First-principles data

Sr4Ga2O7 [P21/c] was studied in r²SCAN, where its hole effective mass along b equals 4.1 m₀, its hole effective mass mh* at 27° from [001] equals 5.1 m₀ and its hole effective mass mh* at 11° to the [101] axis equals 13 m₀.
Within r2SCAN+rVV10, orthorhombic HfSi2 (001) on a rhombohedral InGaZnO4 (11-20) substrate is found to have a shortest interatomic distance across the interface of 1.75 Å and an interface dipole potential step ΔV of 0.08 eV.
Zr3C2 [P-3m1] (+1.5% biaxial strain in the (11-20) plane, other dimensions held) was studied in GGA-PBEsol, where its minimum optical phonon frequency ω_min at the Γ point (imaginary modes negative) equals 119.3 cm-1.
ZrFe4B4 [P4_2/nmc] was studied in r²SCAN, where its avg. Bader charge (Zr) equals 1.86 e, its avg. Bader charge (Fe) equals 0.10 e and its avg. Bader charge (B) equals -0.56 e.
Within r2SCAN+U, BaInMoF6 [P-3] is found to have a density-of-states mass of conduction electrons of 1.3 m₀, an effective density of states in the conduction band at 300 K of 3.7e+19 per cm³, a gap to the next-higher conduction band in the same spin channel of 1.45 eV, a hole effective mass of 3.7 m₀, a m*_DOS,h of 4.9 m₀ and an effective density of states in the valence band at 300 K of 2.7e+20 per cm³.
Within r2SCAN+rVV10, KNa2Ag3Cl6 [C2/m] is found to have an electron effective mass me* at 11° to [101] of 0.37 m₀, an electron effective mass along [010] of 0.38 m₀ and a me* (26° from [001]) of 0.40 m₀.
Within r2SCAN shifted to the HSE06 gap, Ca2AgSbO6 [P2_1/m] is found to have a n∞ of 2.40, a high-frequency relative permittivity of 5.78, an index of refraction n for 589 nm light of 3.04, a zero-frequency electronic birefringence Δn(0) of 0.767, a birefringence at a wavelength of 589 nm of 1.848 and an absorption threshold for vertical transitions at α = 1 μm⁻¹ of 1.78 eV.
HfSn2S6 [R-3] (at 1.5 GPa) was studied in PET-OMAD-S+D3(BJ) (machine-learned potential), where its minimum optical phonon frequency ω_min at the Γ point (imaginary modes negative) equals 54.81 cm-1.
Gallium on the silicon site (Ga_{Si}) in Ga2Si2O7 [P2_1/c] was studied in HSE (remark: further charges may be stable), where its transition level ε(1−/0) measured from the VBM equals 1.48 eV and its transition level ε(1−/0) measured down from the CBM equals 4.35 eV.
Within PBEsol+D3, SiBr3 [R-3] is found to have a reciprocal of the direction-averaged inverse hole effective mass of 1.636 m₀.
LiCe4Ge4 [Pnma] was studied in r²SCAN, where its average volume per atom equals 25.6 A^3/atom.
LaNiGa2Al4 [P4/mmm] was studied in r²SCAN, where its ħω_p equals 4.23 eV, its Fermi velocity vF (rms) equals 8.00 ×10⁵ m/s, its ρλ equals 23.5 ×10⁻¹⁶ Ω m², its min. plasma freq. equals 3.53 eV, its Drude plasma energy (maximum over directions) equals 4.55 eV and its product of bulk resistivity and mean free path (ρ0λ) along the optimal axis equals 21.3 ×10⁻¹⁶ Ω m².
La3Ir3Ga8 [Immm] was studied in r²SCAN, where its La 5d projected DOS at the Fermi level (states/eV per La atom) equals 0.59, its La 4f projected DOS at the Fermi level (states/eV per La atom) equals 0.074, its Ir 5d projected DOS at the Fermi level (states/eV per Ir atom) equals 0.70, its Ga 4s projected DOS at the Fermi level (states/eV per Ga atom) equals 0.025 and its Ga 4p projected DOS at the Fermi level (states/eV per Ga atom) equals 0.37.
amorphous Ge-Se-Te (28 at.% Se and 28 at.% Te, balance Ge) was studied in r2SCAN+rVV10 (remark: a learned potential made the glass), where its ρ equals 5.12 g/cm3.
The (323) facet of LiTa5Ru6 [Immm] was studied in r²SCAN, where its surface energy σ equals 2.68 J/m^2.
Na3PoS2 [Ibam] was studied in r2SCAN+rVV10, where its mean Bader atomic volume of sodium equals 9.8 Å³, its mean Bader atomic volume of polonium equals 40.9 Å³ and its mean Bader atomic volume of sulfur equals 39.2 Å³.
Y2Co(SO4)2(TeO3)2 [P-1] was studied in r2SCAN+U, where its Weiss temperature θW equals -2.2 K.
LiAg3O2 [Ibam] was studied in r²SCAN, where its elastic constant C44 equals 26.1 GPa, its elastic constant C55 equals 10.9 GPa and its elastic constant C66 equals 18.6 GPa.
Within r²SCAN, La5RuSi2 [Pbam] is found to have a bulk elastic modulus of 53 GPa.
Within r²SCAN, MoSi [Pnma] is found to have a Vzz(Mo) of -4.43 ×10²¹ V/m², an asymmetry parameter η of the Mo EFG tensor of 0.15, a modulus of the molybdenum nuclear quadrupole coupling e²Qq/h of 2.36 MHz, a highest pure quadrupole resonance frequency of molybdenum of 0.704 MHz, a Vzz(Si) of -2.36 ×10²¹ V/m² and an asymmetry parameter η of the Si EFG tensor of 0.50.
Within r²SCAN, Au8Sn [Immm] is found to have a theoretical energy gap of 0.00 eV.
NiPt5 [P-62m] was studied in r²SCAN, where its maximum ρλ over the transport axes equals 9.56 ×10⁻¹⁶ Ω m² and its transport spin polarisation equals 7 %.
Ni2IrSn4 [R-3m] was studied in r²SCAN, where its mass density equals 9.81 g/cm3, its formation energy ΔEcp relative to the most competing phases equals 56 meV atom⁻¹, its cohesive energy per atom equals 4.40 eV per atom and its density of states at the Fermi level equals 0.37 per eV per atom.
TaCoSi [Pnma] was studied in r2SCAN with spin–orbit coupling (remark: The undoped crystal's own electrons and holes change the coefficient by 10 μV/K or more up to 10²¹ per cm³ at 300 K, up to 10²¹ at 600 K and up to 10²¹ at 900 K, and the second set's often at heavier doping and lower temperature too. Those values, of which some even have their sign reversed, hang on the overlap, and on giving electrons and holes the same relaxation time. HSE06 gives these bands no gap), where its ratio of a-axis electrical conductivity to relaxation time at 300 K without doping equals 26 ×10¹⁸ per Ω m s, its ratio of a-axis electrical conductivity to relaxation time at 600 K without doping equals 28 ×10¹⁸ per Ω m s, its ratio of a-axis electrical conductivity to relaxation time at 900 K without doping equals 31 ×10¹⁸ per Ω m s, its undoped electrical conductivity over relaxation time along the b axis at 300 K equals 57 ×10¹⁸ per Ω m s, its undoped electrical conductivity over relaxation time along the b axis at 600 K equals 63 ×10¹⁸ per Ω m s and its undoped electrical conductivity over relaxation time along the b axis at 900 K equals 69 ×10¹⁸ per Ω m s.
Within r2SCAN+U, Tl2InVF6 [P-1] is found to have a convex hull distance ΔE_hull of 46 meV atom⁻¹, a mass density of 6.40 g/cm3 and a formation energy with SOC of -2.389 eV per atom.
Cs4RbF5 [I4/m] was studied in r²SCAN, where its modulus of the rubidium nuclear quadrupole coupling e²Qq/h equals 8.03 MHz and its highest pure quadrupole resonance frequency of rubidium equals 4.02 MHz.
Within r2SCAN+U, pyroxmangite (MnSiO3) is found to have a shear modulus G of 47 GPa and a modulus of elasticity in tension of 122 GPa.
Interstitial Mg in MgB2C2 [Cmce] was studied in r2SCAN with HSE06 band edges (remark: further charges may be stable), where its transition level ε(1+/2+) measured from the VBM equals 1.55 eV and its transition level ε(1+/2+) measured down from the CBM equals 0.34 eV.
InSn4Bi [C2/m] was studied in r²SCAN, where its elastic constant C11 equals 51.8 GPa, its elastic constant C12 equals 41.1 GPa, its elastic constant C13 equals 27.5 GPa, its elastic constant C22 equals 64.7 GPa, its elastic constant C23 equals 34.3 GPa and its elastic constant C33 equals 36.9 GPa.
Within r²SCAN, ZrAlGe [Cmcm] is found to have a maximum ρλ over the transport axes of 16.7 ×10⁻¹⁶ Ω m².
Within r2SCAN+rVV10, BaLaAgS3 [Pnma] is found to have a centroid of the occupied La 4f PDOS (E_VBM = 0) of -1.42 eV, a per-atom electron population of the occupied S(3p) states of 5.0 and a centroid of the occupied S 3p PDOS (E_VBM = 0) of -2.20 eV.
Within r²SCAN, EuFe2Al8 [Pbam] is found to have an average volume per atom of 16.4 A^3/atom.